Computed values

crystal, symmetry, functional, result
AgCdZn2, No. 63, "r²SCAN, from the Fermi surface", mean free-carrier plasma frequency ωpl 8.34 eV
PuSn4Te5, No. 139, r²SCAN+rVV10, theoretical band gap including spin-orbit coupling 0.00 eV
BaCu5GaP2, No. 123, r2SCAN, stiffness coefficient c11 180 GPa; stiffness coefficient c12 5.5 GPa; stiffness coefficient c13 68.3 GPa; stiffness coefficient c33 123 GPa; stiffness coefficient c44 45.5 GPa; stiffness coefficient c66 17.5 GPa
NiPPu, No. 194, r2SCAN, distance between the nearest nickel and phosphorus atoms 2.26 angstrom; distance between the nearest plutonium and nickel atoms 2.99 angstrom